Calculated properties

1. Ba4SrFeOs2O12 in P4, element: Sr: HSE06, harmonic HSE06 ratio of the top to the bottom of the first phonon gap (1 if gapless) 1.02, zero-point vibrational energy calculated with HSE06 53.8 meV/atom, vibrational entropy at 298 K (HSE06) 510 J/(mol K), average vibrational frequency of Sr (HSE06) 179 1/cm, HSE06 mean force constant of Sr 191 N/m, HSE06 rms displacement of Sr along one axis at 0 K 0.036 Å
2. H3KLi2O3 in #11: r2SCAN+rVV10 Cv (T = 50 K) 21.6 J/(mol K), Cv (T = 100 K) 55.8 J/(mol K), Cv (T = 200 K) 106.2 J/(mol K), Cv (T = 298 K) 137.7 J/(mol K), Cv (T = 600 K) 177.3 J/(mol K), Cv (T = 1000 K) 194.4 J/(mol K)
3. CoFeRuV in #47: r²SCAN energy above hull (E_hull) 137 meV/atom, atomisation energy per atom 5.23 eV/atom, electronic DOS g(E_F) 0.62 per eV per atom, bare electronic specific heat coefficient γ 5.80 mJ/(mol K²), density 8.81 g/cm³
4. CaCrO6Te in #163: r²SCAN Cv (T = 50 K) 19.8 J/(mol K), Cv (T = 100 K) 59.4 J/(mol K), Cv (T = 200 K) 123.3 J/(mol K), Cv (T = 298 K) 162.9 J/(mol K), Cv (T = 600 K) 205.2 J/(mol K), Cv (T = 1000 K) 216.9 J/(mol K)
5. C2CuN2S2 in #12: PBEsol+DMFT Sommerfeld parameter γ 20.160 mJ/(mol K²)
6. Ni3Rh in #194, (0001) face, 6.1 Å thick: PBEsol+DMFT Sommerfeld parameter γ 57.80 mJ/(mol K²)
7. Ag5Ba6Ge in #71: r²SCAN energy above hull (E_hull) 59 meV/atom, atomisation energy per atom 2.84 eV/atom, electronic DOS g(E_F) 0.78 per eV per atom, bare electronic specific heat coefficient γ 22.1 mJ/(mol K²), density 5.87 g/cm³
8. Co2N in #58, under biaxial strain of +2.4% in the (001) plane, other dimensions fixed: PBEsol+DMFT Sommerfeld parameter γ 16.767 mJ/(mol K²)
9. Au7Ca2Sn2 in #12: r²SCAN energy above hull (E_hull) 44 meV/atom, atomisation energy per atom 3.60 eV/atom, electronic DOS g(E_F) 0.41 per eV per atom, bare electronic specific heat coefficient γ 10.7 mJ/(mol K²), density 11.92 g/cm³, DFT+SOC formation energy -0.457 eV/atom
10. Ge5Mn3 in #118: r²SCAN energy above hull (E_hull) 151 meV/atom, atomisation energy per atom 3.60 eV/atom, electronic DOS g(E_F) 0.56 per eV per atom, bare electronic specific heat coefficient γ 10.64 mJ/(mol K²), density 7.28 g/cm³
11. monoclinic Li2O3Sn: r²SCAN Cv (T = 50 K) 12.6 J/(mol K), Cv (T = 100 K) 42.6 J/(mol K), Cv (T = 200 K) 91.2 J/(mol K), Cv (T = 298 K) 116.4 J/(mol K), Cv (T = 600 K) 139.8 J/(mol K), Cv (T = 1000 K) 145.8 J/(mol K)
12. F6InMnSc in #149: r2SCAN+U Cv (T = 50 K) 64.8 J/(mol K), Cv (T = 100 K) 115.2 J/(mol K), Cv (T = 200 K) 173.7 J/(mol K), Cv (T = 298 K) 197.1 J/(mol K), Cv (T = 600 K) 216.9 J/(mol K), Cv (T = 1000 K) 221.4 J/(mol K)
13. AcPO in Cmcm: r²SCAN energy above hull (E_hull) 33 meV/atom, atomisation energy per atom 5.76 eV/atom, electronic DOS g(E_F) 0.19 per eV per atom, bare electronic specific heat coefficient γ 1.38 mJ/(mol K²), density 7.26 g/cm³, DFT+SOC formation energy -2.505 eV/atom
14. BiO3Ru in #221, cell parameters taken from CrBiO3: PBEsol+DMFT Sommerfeld parameter γ 13.345 mJ/(mol K²)
15. Ba3VS5 in Pnma: r2SCAN+rVV10 S_vib at 50 K 45.0 J/(mol K), S_vib at 100 K 125.1 J/(mol K), S_vib at 200 K 243.9 J/(mol K), S_vib at 298 K 324.0 J/(mol K), S_vib at 600 K 474.3 J/(mol K), S_vib at 1000 K 587.7 J/(mol K)
16. CuO3Sr2 in #71, (100) plane strained biaxially by +1.5%: PBEsol+DMFT Sommerfeld parameter γ 2.820 mJ/(mol K²)
17. BaZnSn3 in I4mm: r²SCAN energy above hull (E_hull) 43 meV/atom, atomisation energy per atom 3.06 eV/atom, electronic DOS g(E_F) 0.35 per eV per atom, bare electronic specific heat coefficient γ 4.10 mJ/(mol K²), density 6.47 g/cm³, DFT+SOC formation energy -0.400 eV/atom
18. BiK2O3 in #12: r²SCAN energy above hull (E_hull) 44 meV/atom, atomisation energy per atom 3.49 eV/atom, electronic DOS g(E_F) 0.07 per eV per atom, bare electronic specific heat coefficient γ 0.96 mJ/(mol K²), density 5.39 g/cm³, DFT+SOC formation energy -1.332 eV/atom
19. RuTi2V2 in #139: r²SCAN energy above hull (E_hull) 0.0 meV/atom, atomisation energy per atom 5.36 eV/atom, electronic DOS g(E_F) 0.65 per eV per atom, bare electronic specific heat coefficient γ 7.65 mJ/(mol K²), density 6.70 g/cm³
20. GaV2S4 in Imm2: r²SCAN energy above hull (E_hull) 239 meV/atom, atomisation energy per atom 4.33 eV/atom, electronic DOS g(E_F) 0.20 per eV per atom, bare electronic specific heat coefficient γ 3.29 mJ/(mol K²), density 3.76 g/cm³
21. Bi2FeO8Pd3 in #2: r2SCAN+U S_vib at 50 K 29 J/(mol K), S_vib at 100 K 90 J/(mol K), S_vib at 200 K 209 J/(mol K), S_vib at 298 K 311 J/(mol K), S_vib at 600 K 525 J/(mol K), S_vib at 1000 K 696 J/(mol K)
22. Ag3Ti2 in #129: PBEsol+DMFT Sommerfeld parameter γ 17.630 mJ/(mol K²)
23. Ti2Co3Al in Cmmm: r²SCAN energy above hull (E_hull) 52 meV/atom, atomisation energy per atom 5.01 eV/atom, electronic DOS g(E_F) 0.32 per eV per atom, bare electronic specific heat coefficient γ 4.50 mJ/(mol K²), density 6.53 g/cm³
24. MnPd8Pt2 in #12: r²SCAN energy above hull (E_hull) 17 meV/atom, atomisation energy per atom 4.46 eV/atom, electronic DOS g(E_F) 1.12 per eV per atom, bare electronic specific heat coefficient γ 29.0 mJ/(mol K²), density 13.09 g/cm³, DFT+SOC formation energy -0.158 eV/atom